| formula | symmetry | theory | formation energy from the elements [eV atom⁻¹] | experimental value |
|---|---|---|---|---|
| BaLaNb$_{2}$O$_{3}$N$_{3}$ | R3 | DFT-HSE06 | -2.12 | - |
| CsPbTaO$_{4}$ | P2$_{1}$/m | r2SCAN+rVV10 | -2.31 | - |
| Pd$_{3}$Au$_{2}$In$_{2}$ | C2/m | BEEF-vdW | -0.36 | - |
| Sr$_{2}$MgIn$_{2}$N$_{4}$ | P2$_{1}$/c | DFT-r2SCAN | -0.56 | - |
| BaCa$_{2}$Ag$_{2}$Ga$_{2}$ | R$\bar{3}$m | DFT-PBEsol | -0.33 | - |
| dimolybdenum nitride (Mo$_{2}$N) | Pmm2 | DFT-r2SCAN | -0.33 | Mo2N (phase not stated): formation enthalpy -19.5 kcal/mol (298.15 K, combustion calorimetry) |
| NbVMn | Amm2 | DFT-r2SCAN | -0.07 | - |
| Ti5V | Amm2 | DFT-r2SCAN | 0.04 | - |
| AgMgGaF$_{6}$ | P$\bar{3}$1c | DFT-r2SCAN | -2.82 | - |
| Ca$_{2}$Pd$_{9}$Sn$_{3}$ | Cmcm | DFT-r2SCAN | -0.66 | - |
| Cd$_{2}$MnNbO$_{6}$ | C2/m | r2SCAN+U | -2.10 | - |
| PuAu$_{2}$Zn | R$\bar{3}$m | DFT-r2SCAN | -0.45 | - |